Task: estimate the r2SCAN result for La$_4$O$_5$Te in I$\bar{4}$m2.
Answer: unit cell volume (Z = 2) 410.4 Å³

Q: What does r2SCAN+rVV10 give for Pb$_5$SiC$_2$ in R3m?
A: The unit cell volume (hexagonal axes, 24 atoms) is 602.9 Å³.

Task: estimate the r2SCAN result for SrBaTe$_2$S$_6$ in R3.
Answer: unit cell volume (hexagonal axes) 912.9 Å³, number of formula units Z 3 and volume per atom 30.43 Å³

Q: What does r2SCAN give for magnesium telluride in Fm$\bar{3}$m?
A: The unit cell volume is 210.0 Å³, the number of atoms in the cell is 8 and the volume per atom is 26.25 Å³.